At the DFT-PBEsol level, SrLaNiO4 (Cmcm, #63) shows a formation energy of -2.46 eV per atom. At the DFT (r2SCAN) level, Ho3Rh9Sn3Si2 (P-62m, #189) shows a mean Bader charge (Ho) of 1.65 e, a mean Bader charge (Rh) of -0.87 e, a mean Bader charge (Sn) of 0.51 e and a mean Bader charge (Si) of 0.68 e. At the r²SCAN+rVV10 with HSE06 band edges level, a substitutional selenium impurity at the arsenic site (Se(As)) in leiteite ZnAs2O4 (4e site at (0.49, 0.72, 0.91), most favorable growth conditions for the defect) (remark: further charges may be stable) shows a formation energy with Fermi level at valence band top (charge +1) of -0.50 eV, a formation energy with Fermi level at valence band top (charge 0) of 2.33 eV and a formation energy with Fermi level at valence band top (charge -1) of 5.09 eV. At the r²SCAN+rVV10 level, LaY3Se4 (Pm-3m, #221) shows a states at the Fermi level per eV per atom of its element (La 5d) of 0.69, a states at the Fermi level per eV per atom of its element (La 4f) of 0.23, a states at the Fermi level per eV per atom of its element (Y 4d) of 0.91 and a states at the Fermi level per eV per atom of its element (Se 4p) of 0.080.